Computed values

Li₄MgNi₃O₈ (space group R3̄m, rhombohedral), double counting: following, kelvin: 600 by PBEsol+DMFT at 600 K → relative DMFT spectral weight of the magnetic ions at the poorer gap edge (taken as 0 for no gap or a gap set by a wide band) 0.0 %, electronic heat capacity coefficient by DMFT 51 mJ/(mol K²)
SrV3S6 (space group C2/m), double counting: fixed, kelvin: 600 by PBEsol+DMFT at 600 K with a fixed double counting → relative DMFT spectral weight of the magnetic ions at the poorer gap edge (taken as 0 for no gap or a gap set by a wide band) 0.0 %, electronic heat capacity coefficient by DMFT 97 mJ/(mol K²)
SrTc₂O₆ (space group P3̄1m, trigonal), double counting: following, kelvin: 600 by PBEsol+DMFT at 600 K → relative DMFT spectral weight of the magnetic ions at the poorer gap edge (taken as 0 for no gap or a gap set by a wide band) 0.0 %, electronic heat capacity coefficient by DMFT 55.8 mJ/(mol K²)
La2TiO4 (space group I4/mmm), double counting: following, kelvin: 600 by PBEsol+DMFT at 600 K → relative DMFT spectral weight of the magnetic ions at the poorer gap edge (taken as 0 for no gap or a gap set by a wide band) 0.0 %, electronic heat capacity coefficient by DMFT 21.7 mJ/(mol K²)